Bi₅InSr₂ (space group #139) / r2SCAN+rVV10 / bare Drude plasma energy 5.87 eV / minimum Drude plasma frequency over polarization directions 5.47 eV / lowest plasmon energy 12.25 eV / plasmonic FOM (−Re ε/Im ε) at 633 nm 1.2 / opaque-surface solar absorptance α_sol 23 % / luminous transmittance of a 10 nm thick film 25 %